TiFe2Pt3 [Pmmm, no. 47] by DFT-r2SCAN => principal component of the electric field gradient at the titanium site -0.77 ×10²¹ V/m², EFG asymmetry parameter η at the Ti site 0.05, magnitude of the Ti quadrupole coupling constant 4.62 MHz, Ti NQR frequency ν_NQR (highest line) 0.989 MHz, principal component of the electric field gradient at the iron site 3.59 ×10²¹ V/m², EFG asymmetry parameter η at the Fe site 0.73
Tl3NpSn2Te6 [C2/m] by r2SCAN+rVV10 => partial DOS of Te 5s states at EF per eV and Te atom 0.009, partial DOS of Te 5p states at EF per eV and Te atom 0.56
Rb4IrF10 [I4/m, no. 87] by DFT-r2SCAN => N(EF) including spin-orbit coupling 0.59 per eV per atom, spin-orbit-corrected cohesive energy E_coh 3.49 eV atom⁻¹
Fe2MnGa [P4/mmm, no. 123] by DFT-PBEsol => resistivity ρa at T = 300 K 20 uOhm cm, resistivity parallel to c at 300 K 23 uOhm cm
film of zirconia(101) [P42/nmc] on SrZn2P2(0001) [P-3m1] by r2SCAN+rVV10 => work of separation per unit area 0.751 J/m^2, minimum distance across the interface d_min 2.06 Å, interface dipole Δ -0.502 eV
BaMn6O12 [C2/m, no. 12] by r2SCAN+U => stiffness matrix element C44 58.0 GPa, stiffness matrix element C55 24.2 GPa, stiffness matrix element C66 55.0 GPa, stiffness matrix element C15 36.5 GPa, stiffness matrix element C25 10.6 GPa, stiffness matrix element C35 -6.9 GPa
In2GaAsSb2 [Cm, no. 8] by PET-OMat-S (machine-learned potential) => G_VRH 22.55 GPa, modulus of elasticity (Hill average) 58.82 GPa, Hill-averaged Poisson ratio 0.304, polycrystalline longitudinal elastic wave velocity vl 3.441 km s⁻¹, vt (polycrystal) 1.825 km s⁻¹, ΘD (elastic) 206.9 K
ScZr2AuN [P4/mmm, no. 123] by DFT-r2SCAN => unscreened Drude plasma frequency ħω_p 3.21 eV, smallest principal Drude plasma energy ħω_p 2.32 eV, lowest bulk plasmon energy 13.54 eV, αs (opaque sample) 49 %, T_vis of a 10 nm film 21 %, spectral width of the hyperbolic regime 0.00 eV